First-principles data

r²SCAN predicts that tetragonal GdYZn₂As₂O₂ (P4mm) has an energy above hull of 1 meV/atom, a cohesive energy of 4.83 eV/atom and a density of 6.67 g/cm³.
r2SCAN+U predicts that rhombohedral CoThF₆ (R-3) has an energy above hull of 98 meV/atom, a density of 5.25 g/cm³ and a formation energy with spin-orbit coupling of -3.574 eV/atom.
r2SCAN+U gives GaVF3 (Pm-3m) an energy above hull of 194 meV/atom and a density of 4.19 g/cm³.
r2SCAN+U gives ZrW4O12 (I4/mmm) an energy above hull of 111 meV/atom and a density of 7.83 g/cm³.
r²SCAN gives monoclinic LaCuO₃ (P2₁/c) an energy above hull of 130 meV/atom, a cohesive energy of 5.41 eV/atom and a density of 5.55 g/cm³.
r2SCAN+rVV10 predicts that Pb4SeS3 (R-3m) has an energy above hull of 4 meV/atom, a cohesive energy of 3.71 eV/atom, a density of 7.75 g/cm³ and a formation energy with spin-orbit coupling of -0.551 eV/atom.
r2SCAN+rVV10 gives monoclinic Tl₃CePu₂S₆ (C2/m) an energy above hull of 0.0 meV/atom, a cohesive energy of 4.68 eV/atom, a density of 7.26 g/cm³ and a formation energy with spin-orbit coupling of -1.521 eV/atom.
r²SCAN predicts that KNaSeO4 (I-4) has an energy above hull of 58 meV/atom, a cohesive energy of 3.73 eV/atom and a density of 2.39 g/cm³.